Formula	Symmetry	Functional	Result
Fe4Co8SiGe3	Pm-3m	DFT (PBEsol)	conventional cell volume 177.6 Å³; number of formula units Z 1
Ge2ZrHfO6	Amm2	DFT (PBE)	conventional cell volume 286.7 Å³; number of formula units Z 2
molybdenum (Mo)	Im-3m	DFT (PBEsol)	conventional cell volume (2 atoms) 30.63 Å³
PbZn4Te2Se3	Cm	DFT (PBEsol)	conventional cell volume 533.8 Å³; number of atoms in the cell 20; volume per atom 26.69 Å³